crystal & symmetry & method & wavelength of the reflectance dip [nm] & dip reflectivity R$_{dip}$ [%] \\
\hline
Y6BiAs2Se3 & C2/m & r2SCAN+rVV10 & 730 & 14 \\